Compound & Symmetry & Method & Absorption cross section per particle volume (C_abs/V) for a small sphere immersed in water, 400 to 700 nm [μm²/μm³] & Absorption cross section per particle volume (C_abs/V) for a small sphere immersed in water, 700 to 1350 nm [μm²/μm³] \\
\hline
La₃Rh₄Si₂ & C2/m & DFT-r2SCAN & 14 & 4.6 \\
BaPt2Bi2 & I4/mmm & r2SCAN+rVV10 & 26 & 5.7 \\
Y₃RhIrPtZn₃ & P-6 & DFT-r2SCAN & 17 & 4.8 \\
Sr₂Ni₃PdGe₄ & P-4m2 & DFT-r2SCAN & 30 & 5.2 \\
WMo2Ru5 & Fmm2 & DFT-r2SCAN & 6.9 & 3.0 \\
Ti₂MoCo & P4/mmm & DFT-r2SCAN & 9.8 & 4.7 \\
HfVB4 & P6/mmm & DFT-r2SCAN & 17 & 4.9 \\
Ca₂CuIrN₂ & Pmmm & DFT-r2SCAN & 22 & 5.8 \\
Sr₂ZrIrO₆ & Fm-3m & DFT-r2SCAN & 0.79 & 2.2 \\
Sr₂Pd₃P₃ & Immm & DFT-r2SCAN & 17 & 9.9 \\
HfTi2C2 & R-3m & DFT-r2SCAN & 14 & 6.6 \\
Hf₂Pd₃Pt₃ & Pmmm & DFT-r2SCAN & 6.2 & 1.1 \\
YAgSi & Pnma & DFT-r2SCAN & 14 & 3.4 \\
Hf3Zr2Pt2 & C2/m & DFT-r2SCAN & 15 & 4.8 \\
SrPd₂Ge & P6₃/mmc & DFT-r2SCAN & 37 & 2.9 \\
Zr3Ti3SiAs2 & P-62m & DFT-r2SCAN & 18 & 3.1 \\